Calculated properties

We ran r2SCAN+rVV10 on the 121Sb nuclear gamma resonance (NGR) spectrum of Y4SbTe3 [Cmmm] and found that its isomer shift against InSb (Sb) is 1.77 mm/s, its quadrupole coupling (Sb) is 0.43 mm/s, its field gradient Vzz (Sb) is -0.97 ×10²¹ V/m² and its field gradient's asymmetry (Sb) is 0.25.